Computed values

formula, symmetry, case, functional, remark, result, measured
NaRhZrO4, Imma, "Rh on Zr's site, in the growth that favours it most", r²SCAN with HSE06 band edges, "further charges may be stable; Its formation energy is below zero at every Fermi level, so either the crystal takes up this defect in bulk, or a competing phase that would limit it isn't listed", ΔHf (EF = E_VBM + Eg/2) -0.58 eV, -
Sc3Pt2Ga4, "C2/m, monoclinic", -, r2SCAN, -, calculated band gap 0.00 eV, -
CdInAlSe4, "I-4, tetragonal", -, PBEsol, -, lowest ω_opt(Γ) (< 0 if imaginary) 60.60 cm^-1; mean clamped-ion dielectric constant 7.151; average lattice thermal conductivity at room temperature 4.086 W m-1 K-1; phonon thermal conductivity perpendicular to the c-axis at room temperature 3.739 W m-1 K-1; c-axis lattice thermal conductivity at room temperature 4.779 W m-1 K-1; mean κ_lat of the monoisotopic crystal at room temperature 4.152 W m-1 K-1, -
Rb2LiCaBr5, "Cmc2_1, orthorhombic", -, r²SCAN+rVV10, -, me* 0.88 m₀, -
Sc12Cu6Ga, Im-3, -, r2SCAN, -, number of interstitial electrons per formula unit 1.04, -
YRuZn2, P21/m, -, r2SCAN, -, real part of the dielectric constant at a wavelength of 633 nm -4.7; imaginary permittivity ε″ at 633 nm 20, -
Si2Se, "Cmcm, orthorhombic", "P substituting for Se (P_Se), in the growth that favours it most", r²SCAN+rVV10 with HSE06 band edges, -, defect formation energy of the +1 charge state for EF at the valence band edge 1.66 eV; defect formation energy of the 0 charge state for EF at the valence band edge 1.02 eV; defect formation energy of the -1 charge state for EF at the valence band edge 1.26 eV, -
ZrTiO4, P2/c, -, r2SCAN, -, average electronic permittivity εel 5.70; average total dielectric constant (electronic + ionic) 27.4; mean energy ⟨ħω⟩ of the polar phonon modes 82 meV; mean phonon energy 49 meV, ZrTiO4 (Pbcn): static permittivity = 42